DFT results

| Formula | Symmetry | Method | Result |
|---|---|---|---|
| B1 V2 | Fddd | r2SCAN meta-GGA | average QTAIM atomic volume of V 10.4 Å³; average QTAIM atomic volume of B 10.5 Å³ |
| Ba2Sr3As3 | P63/mcm | r2SCAN+rVV10 | average QTAIM atomic volume of Ba 27.8 Å³; average QTAIM atomic volume of Sr 24.4 Å³; average QTAIM atomic volume of As 45.0 Å³ |